Simulation summary

We ran r2SCAN on Ga₄PtBa (Cmcm) and found that its energy above hull is 116 meV/atom, its cohesive energy is 3.72 eV/atom, its states at Fermi level is 0.33 per eV per atom, its unenhanced Sommerfeld coefficient is 4.62 mJ/(mol K²), its density is 7.98 g/cm³ and its formation energy with spin-orbit coupling is -0.533 eV/atom.
We ran r2SCAN on Ni₆Sc₁₂Si (Im3̄) and found that its energy above hull is 35 meV/atom, its cohesive energy is 4.65 eV/atom, its states at Fermi level is 1.17 per eV per atom, its unenhanced Sommerfeld coefficient is 52.4 mJ/(mol K²) and its density is 4.29 g/cm³.
When LaSc2Fe9 (R-3m) is calculated with r2SCAN, the energy above hull is 69 meV/atom, the cohesive energy is 4.51 eV/atom, the states at Fermi level is 0.64 per eV per atom, the unenhanced Sommerfeld coefficient is 18.2 mJ/(mol K²) and the density is 6.74 g/cm³.
When Ruddlesden-Popper Sr3Mo2O7 (I4/mmm) is calculated with r2SCAN, the energy above hull is 0.0 meV/atom, the cohesive energy is 5.75 eV/atom, the states at Fermi level is 0.35 per eV per atom, the unenhanced Sommerfeld coefficient is 10.0 mJ/(mol K²) and the density is 5.79 g/cm³.
We ran r2SCAN on IrNi₆Cr (I4/mmm) and found that its energy above hull is 57 meV/atom, its cohesive energy is 4.82 eV/atom, its states at Fermi level is 1.28 per eV per atom, its unenhanced Sommerfeld coefficient is 24.08 mJ/(mol K²), its density is 10.96 g/cm³ and its formation energy with spin-orbit coupling is -0.007 eV/atom.
When C15 Fe₂Pr is calculated with r2SCAN, the energy above hull is 221 meV/atom, the states at Fermi level is 0.89 per eV per atom, the unenhanced Sommerfeld coefficient is 6.30 mJ/(mol K²), the density is 7.82 g/cm³ and the net moment without 4f moments is 4.07 μB per formula unit.
We ran r2SCAN on SnFe₇N₂ (P4/mmm) and found that its energy above hull is 94 meV/atom, its cohesive energy is 4.53 eV/atom, its states at Fermi level is 0.46 per eV per atom, its unenhanced Sommerfeld coefficient is 10.8 mJ/(mol K²), its density is 7.74 g/cm³ and its formation energy with spin-orbit coupling is 0.017 eV/atom.
When Zr₂SiSb₃ (P4̄m2) is calculated with r2SCAN, the energy above hull is 13 meV/atom, the cohesive energy is 4.58 eV/atom, the states at Fermi level is 0.27 per eV per atom, the unenhanced Sommerfeld coefficient is 3.78 mJ/(mol K²), the density is 7.18 g/cm³ and the formation energy with spin-orbit coupling is -0.634 eV/atom.
We ran r2SCAN on In₆AgLa (P4/mmm) and found that its energy above hull is 43 meV/atom, its cohesive energy is 2.93 eV/atom, its states at Fermi level is 0.28 per eV per atom, its unenhanced Sommerfeld coefficient is 5.20 mJ/(mol K²) and its density is 7.37 g/cm³.
When Bi₃Gd₅ (Pnma) is calculated with r2SCAN+rVV10, the energy above hull is 7 meV/atom, the states at Fermi level is 0.32 per eV per atom, the unenhanced Sommerfeld coefficient is 6.08 mJ/(mol K²), the density is 9.78 g/cm³ and the formation energy with spin-orbit coupling is -0.885 eV/atom.
We ran r2SCAN on Zn₄Pd₈Ca (I4/mmm) and found that its energy above hull is 42 meV/atom, its cohesive energy is 3.67 eV/atom, its states at Fermi level is 0.31 per eV per atom, its unenhanced Sommerfeld coefficient is 9.5 mJ/(mol K²) and its density is 9.50 g/cm³.
When CuPd₂Si₄ (R3̄m) is calculated with r2SCAN, the energy above hull is 169 meV/atom, the cohesive energy is 4.53 eV/atom, the states at Fermi level is 0.31 per eV per atom, the unenhanced Sommerfeld coefficient is 5.11 mJ/(mol K²) and the density is 6.08 g/cm³.
When AuPd₃Co (Cm) is calculated with r2SCAN, the energy above hull is 41 meV/atom, the cohesive energy is 4.11 eV/atom, the states at Fermi level is 0.58 per eV per atom, the unenhanced Sommerfeld coefficient is 6.80 mJ/(mol K²), the density is 12.83 g/cm³ and the formation energy with spin-orbit coupling is -0.025 eV/atom.
We ran r2SCAN on Sn₄Ag₂La₃ (C2/m) and found that its energy above hull is 22 meV/atom, its cohesive energy is 4.11 eV/atom, its states at Fermi level is 0.38 per eV per atom, its unenhanced Sommerfeld coefficient is 8.10 mJ/(mol K²), its density is 7.28 g/cm³ and its formation energy with spin-orbit coupling is -0.714 eV/atom.
When AuY₂Si (Amm2) is calculated with r2SCAN, the energy above hull is 13 meV/atom, the cohesive energy is 5.00 eV/atom, the states at Fermi level is 0.33 per eV per atom, the unenhanced Sommerfeld coefficient is 3.12 mJ/(mol K²), the density is 7.15 g/cm³ and the formation energy with spin-orbit coupling is -0.938 eV/atom.
We ran r2SCAN on Fe₆CaAs₄ (P6̄m2) and found that its energy above hull is 100 meV/atom, its cohesive energy is 3.99 eV/atom, its states at Fermi level is 0.48 per eV per atom, its unenhanced Sommerfeld coefficient is 12.4 mJ/(mol K²) and its density is 6.72 g/cm³.
When AgRh₅Y₆ (Immm) is calculated with r2SCAN, the energy above hull is 13 meV/atom, the cohesive energy is 5.34 eV/atom, the states at Fermi level is 0.52 per eV per atom, the unenhanced Sommerfeld coefficient is 14.8 mJ/(mol K²) and the density is 7.80 g/cm³.
When Y4GePTe2 (P2/m) is calculated with r2SCAN+rVV10, the energy above hull is 3 meV/atom, the cohesive energy is 5.38 eV/atom, the states at Fermi level is 0.27 per eV per atom, the unenhanced Sommerfeld coefficient is 5.12 mJ/(mol K²), the density is 5.59 g/cm³ and the formation energy with spin-orbit coupling is -1.631 eV/atom.
When V4WMo (F-43m) is calculated with r2SCAN, the energy above hull is 62 meV/atom, the cohesive energy is 5.40 eV/atom, the states at Fermi level is 0.50 per eV per atom, the unenhanced Sommerfeld coefficient is 7.02 mJ/(mol K²), the density is 9.49 g/cm³ and the formation energy with spin-orbit coupling is -0.017 eV/atom.
When Co₂Sc (P6₃/mmc) is calculated with r2SCAN, the energy above hull is 0.0 meV/atom, the cohesive energy is 4.76 eV/atom, the states at Fermi level is 0.83 per eV per atom, the unenhanced Sommerfeld coefficient is 5.91 mJ/(mol K²) and the density is 6.55 g/cm³. Experiment gives Co2Sc (MgCu2 type, Fd-3m) a Sommerfeld coefficient of 24.39 mJ/(mol K²).
When Cu₄Si (I4/m) is calculated with r2SCAN, the energy above hull is 32 meV/atom, the cohesive energy is 4.10 eV/atom, the states at Fermi level is 0.25 per eV per atom, the unenhanced Sommerfeld coefficient is 2.90 mJ/(mol K²) and the density is 8.11 g/cm³. In experiments on Cu4Si (phase not stated), the density is 7.53 g/cm³.
We ran r2SCAN on CoPdP (P4/nmm) and found that its energy above hull is 0.0 meV/atom, its cohesive energy is 4.62 eV/atom, its states at Fermi level is 0.23 per eV per atom, its unenhanced Sommerfeld coefficient is 1.62 mJ/(mol K²) and its density is 8.75 g/cm³.
When Nb2BP (P63/mmc) is calculated with r2SCAN, the energy above hull is 41 meV/atom, the cohesive energy is 6.55 eV/atom, the states at Fermi level is 0.27 per eV per atom, the unenhanced Sommerfeld coefficient is 2.56 mJ/(mol K²) and the density is 6.67 g/cm³.
We ran r2SCAN on FeNiB (Pnma) and found that its energy above hull is 7 meV/atom, its cohesive energy is 5.43 eV/atom, its states at Fermi level is 0.38 per eV per atom, its unenhanced Sommerfeld coefficient is 2.67 mJ/(mol K²) and its density is 7.69 g/cm³.
When ZnRh₂NiC (P4/mmm) is calculated with r2SCAN, the energy above hull is 52 meV/atom, the cohesive energy is 5.05 eV/atom, the states at Fermi level is 0.13 per eV per atom, the unenhanced Sommerfeld coefficient is 1.50 mJ/(mol K²) and the density is 9.48 g/cm³.
When MgSc₅As₆ (C2/m) is calculated with r2SCAN, the energy above hull is 57 meV/atom, the cohesive energy is 4.64 eV/atom, the states at Fermi level is 0.20 per eV per atom, the unenhanced Sommerfeld coefficient is 5.8 mJ/(mol K²) and the density is 4.68 g/cm³.
When GaAgRhLa₂ (P2₁/m) is calculated with r2SCAN, the energy above hull is 76 meV/atom, the cohesive energy is 4.39 eV/atom, the states at Fermi level is 0.76 per eV per atom, the unenhanced Sommerfeld coefficient is 9.00 mJ/(mol K²) and the density is 7.53 g/cm³.
When W₄LaO₁₂ (Im3̄m) is calculated with r2SCAN+U, the energy above hull is 32 meV/atom, the states at Fermi level is 0.20 per eV per atom, the unenhanced Sommerfeld coefficient is 8.2 mJ/(mol K²) and the density is 7.71 g/cm³.
We ran r2SCAN on Cu₅MgGe₂ (P4/mmm) and found that its energy above hull is 109 meV/atom, its cohesive energy is 3.59 eV/atom, its states at Fermi level is 0.21 per eV per atom, its unenhanced Sommerfeld coefficient is 3.92 mJ/(mol K²) and its density is 7.61 g/cm³.
When Ag₉Cu (Pmmm) is calculated with r2SCAN, the energy above hull is 40 meV/atom, the cohesive energy is 2.93 eV/atom, the states at Fermi level is 0.27 per eV per atom, the unenhanced Sommerfeld coefficient is 6.2 mJ/(mol K²) and the density is 10.26 g/cm³.
When CoV₃Hf₂ (R3̄m) is calculated with r2SCAN, the energy above hull is 0.0 meV/atom, the cohesive energy is 5.40 eV/atom, the states at Fermi level is 0.50 per eV per atom, the unenhanced Sommerfeld coefficient is 7.02 mJ/(mol K²), the density is 10.2 g/cm³ and the formation energy with spin-orbit coupling is -0.157 eV/atom.
We ran r2SCAN on LaY3Ni8 (R3m) and found that its energy above hull is 16 meV/atom, its cohesive energy is 4.79 eV/atom, its states at Fermi level is 0.37 per eV per atom, its unenhanced Sommerfeld coefficient is 10.6 mJ/(mol K²) and its density is 7.89 g/cm³.